Computed values

Within r²SCAN, LiErGe (P6̄2m) is found to have an Er 5d PDOS per atom integrated over occupied states of 2.0, a centroid of the occupied Er 5d PDOS (EF = 0) of -2.19 eV, a Ge 4s PDOS per atom integrated over occupied states of 1.4, a centroid of the occupied Ge 4s PDOS (EF = 0) of -8.16 eV, a Ge 4p PDOS per atom integrated over occupied states of 3.5 and a centroid of the occupied Ge 4p PDOS (EF = 0) of -1.84 eV.
Within r²SCAN, BaMgAgAs₂ (I4̄m2) is found to have a Ba 5p PDOS per atom integrated over occupied states of 6.0, a centroid of the occupied Ba 5p PDOS (EF = 0) of -13.54 eV, an Ag 4d PDOS per atom integrated over occupied states of 9.8, a centroid of the occupied Ag 4d PDOS (EF = 0) of -4.67 eV, an As 4s PDOS per atom integrated over occupied states of 1.8 and a centroid of the occupied As 4s PDOS (EF = 0) of -10.47 eV.
Within r²SCAN+rVV10, K₂CuSb (Cmcm) is found to have a K 3p PDOS per atom integrated over occupied states of 6.0, a centre of gravity of the occupied K 3p states with respect to the top of the valence band of -14.78 eV, a Cu 3d PDOS per atom integrated over occupied states of 9.8, a centre of gravity of the occupied Cu 3d states with respect to the top of the valence band of -1.88 eV, a Sb 5s PDOS per atom integrated over occupied states of 1.7 and a centre of gravity of the occupied Sb 5s states with respect to the top of the valence band of -8.46 eV.
Within r²SCAN+rVV10, C₂₁H₁₅NS₂ (P1̄) is found to have a S 3p PDOS per atom integrated over occupied states of 3.9 and a centre of gravity of the occupied S 3p states with respect to the top of the valence band of -3.42 eV.
Rb2TeS4 (C2/m) was studied in r²SCAN+rVV10, where its Rb 4p PDOS per atom integrated over occupied states equals 6.0, its centre of gravity of the occupied Rb 4p states with respect to the top of the valence band equals -10.77 eV, its Te 5s PDOS per atom integrated over occupied states equals 1.9, its centre of gravity of the occupied Te 5s states with respect to the top of the valence band equals -10.58 eV, its Te 5p PDOS per atom integrated over occupied states equals 3.7 and its centre of gravity of the occupied Te 5p states with respect to the top of the valence band equals -2.77 eV.
Within r²SCAN+rVV10, In₂Te₂S (Imm2) is found to have an In 5s PDOS per atom integrated over occupied states of 1.1, a centre of gravity of the occupied In 5s states with respect to the top of the valence band of -5.80 eV, an In 5p PDOS per atom integrated over occupied states of 1.7, a Te 5s PDOS per atom integrated over occupied states of 1.7, a centre of gravity of the occupied Te 5s states with respect to the top of the valence band of -10.60 eV and a Te 5p PDOS per atom integrated over occupied states of 4.3.
LiIn3F6 (Fm-3m) was studied in r²SCAN, where its In 5s PDOS per atom integrated over occupied states equals 1.3, its centre of gravity of the occupied In 5s states with respect to the top of the valence band equals -1.83 eV, its In 5p PDOS per atom integrated over occupied states equals 0.5, its centre of gravity of the occupied In 5p states with respect to the top of the valence band equals -4.61 eV, its F 2p PDOS per atom integrated over occupied states equals 5.6 and its centre of gravity of the occupied F 2p states with respect to the top of the valence band equals -4.00 eV.
Within r²SCAN, Pt₂Ge₃ (P6₃/mmc) is found to have a Pt 5d PDOS per atom integrated over occupied states of 8.9, a centroid of the occupied Pt 5d PDOS (EF = 0) of -4.29 eV, a Ge 4s PDOS per atom integrated over occupied states of 1.5, a centroid of the occupied Ge 4s PDOS (EF = 0) of -8.82 eV, a Ge 4p PDOS per atom integrated over occupied states of 2.5 and a centroid of the occupied Ge 4p PDOS (EF = 0) of -4.31 eV.
Within r²SCAN, triclinic bismuth orthotantalate is found to have an O 2p PDOS per atom integrated over occupied states of 4.9 and a centre of gravity of the occupied O 2p states with respect to the top of the valence band of -2.74 eV.
Within r²SCAN, Sr₂Pt₆GaB (R3̄m) is found to have a Pt 5d PDOS per atom integrated over occupied states of 9.1, a centroid of the occupied Pt 5d PDOS (EF = 0) of -3.01 eV, a Ga 4s PDOS per atom integrated over occupied states of 1.3, a centroid of the occupied Ga 4s PDOS (EF = 0) of -7.13 eV, a Ga 4p PDOS per atom integrated over occupied states of 2.4 and a centroid of the occupied Ga 4p PDOS (EF = 0) of -3.34 eV.
LaPTe (Pnma) was studied in r²SCAN+rVV10, where its Te 5s PDOS per atom integrated over occupied states equals 1.7, its centre of gravity of the occupied Te 5s states with respect to the top of the valence band equals -10.26 eV, its Te 5p PDOS per atom integrated over occupied states equals 4.5 and its centre of gravity of the occupied Te 5p states with respect to the top of the valence band equals -1.91 eV.
Within r²SCAN+U, ordered Sr₂.₅Ca₁.₅Mn₃FeO₁₂ (Pm) is found to have a Mn 3d PDOS per atom integrated over occupied states of 4.8, a centroid of the occupied Mn 3d PDOS (EF = 0) of -4.18 eV, a Fe 3d PDOS per atom integrated over occupied states of 5.6, a centroid of the occupied Fe 3d PDOS (EF = 0) of -5.85 eV, an O 2p PDOS per atom integrated over occupied states of 5.1 and a centroid of the occupied O 2p PDOS (EF = 0) of -2.50 eV.